First-principles data

Within r2SCAN, CaRuP (P4/nmm) is found to have a stiffness coefficient c11 of 213 GPa, a stiffness coefficient c12 of 74.3 GPa, a stiffness coefficient c13 of 55.9 GPa, a stiffness coefficient c33 of 44.0 GPa, a stiffness coefficient c44 of 49.1 GPa and a stiffness coefficient c66 of 118 GPa.
ScCrRu₂C (P4/mmm) was studied in r2SCAN, where its Drude plasma frequency equals 2.30 eV, its Fermi-surface rms average of v_F equals 3.89 ×10⁵ m/s, its product of resistivity and mean free path equals 38.7 ×10⁻¹⁶ Ω m², its minimum plasma energy ħω_p equals 2.22 eV, its largest principal plasma frequency equals 2.44 eV and its resistivity scaling figure of merit ρλ for the best axis equals 34.9 ×10⁻¹⁶ Ω m².